DFT results

## BaPd2Ag4 in I4/mmm
r²SCAN results
lowest optical phonon at the zone centre (negative if imaginary): 62.71 cm⁻¹
resistivity from phonons at 300 K (in the basal plane): 14.54 μΩ cm
resistivity from phonons at 300 K (along c): 23.76 μΩ cm
electron-phonon coupling constant λ: 0.217
electrons' mean free path at 300 K: 18.10 nm

## monoclinic Cs<sub>3</sub>Pr<sub>2</sub>PmS<sub>6</sub> in C2/m, Tb<sub>Pr</sub> center, in the growth limit that most favours this defect
r2SCAN+rVV10 with HSE06 band edges results
formation energy with Fermi level in mid gap: 0.07 eV

## tetragonal Ni<sub>9</sub>GaAl<sub>2</sub> in P4/mmm
r²SCAN results
elastic constant (C11): 274 GPa
elastic constant (C12): 167 GPa
elastic constant (C13): 167 GPa
elastic constant (C33): 274 GPa
elastic constant (C44): 147 GPa
elastic constant (C66): 147 GPa

## tetragonal Nb<sub>2</sub>Co<sub>2</sub>In in P4/mbm
HISS results
density of states within about 0.2 eV of the Fermi level: 0.458 states/eV per atom

## orthorhombic Li<sub>4</sub>Zn(NH<sub>2</sub>)<sub>6</sub> in C222<sub>1</sub>
r²SCAN results
energy of formation: -0.5 eV per atom

## monoclinic Ca<sub>5</sub>Si<sub>2</sub>N<sub>6</sub> in C2/c
r²SCAN results
gap slope with pressure: 48.0 meV/GPa
theoretical gap slope with log volume: -4.99 eV
hydrostatic bulk modulus: 104 GPa

## orthorhombic Sc<sub>3</sub>Si (110) in Pnma, t<sub>film</sub> = 8.2 Å
MGGAC results
density of states within about 0.2 eV of the Fermi level: 0.970 states/eV per atom

## orthorhombic Pd<sub>5</sub>PtSn<sub>4</sub> in Immm
r²SCAN results
colour CIELAB (L*): 78
colour CIELAB (a*): -2
colour CIELAB (b*): 2
colour CIELAB (C*): 3

## hexagonal ScCoGe in P-62m
r²SCAN results
volume: 16 Å³ per atom

## TiTa3PbB4 in Immm
r²SCAN results
volume: 13 Å³ per atom

## tetragonal Ti<sub>2</sub>FeCoPt<sub>2</sub>Al<sub>2</sub> in P-4m2
r2SCAN + spin-orbit coupling results
orbital moments (spins along c, Ti): -0.005 μB
orbital moments (spins along a, Ti): 0.000 μB

## Ge2SSe in P3m1, Sb substituting for S (site 1 of 3), 1 in 12
GGA-PBEsol results
remark: doubtful
substitution energy: 1.2 eV